Calculated properties

[PBEsol] KAgO2 (space group C2/m): bulk elastic modulus = 48 GPa
[r²SCAN] orthorhombic Al2CoLa (space group Cmcm, #63): bulk elastic modulus = 74 GPa